Formula; Space group; System; Functional; Result
ordered Ga0.75Al0.25P0.5Sb0.5; Cmm2; +4.5% [001] uniaxial strain, lateral dimensions fixed; B3LYP; lowest zone-center optical phonon frequency (negative if imaginary) 79.39 cm-1
Ni3Pd5; P4/mmm; -; r²SCAN; magnetic moment 0.55 Bohr magnetons per atom
BaAu2VSe4; I222; -; r2SCAN+rVV10; heat of formation -0.87 eV atom⁻¹
Ta2CuZn3; P63/mmc; -; r²SCAN; density of states at the Fermi energy 0.82 per eV per atom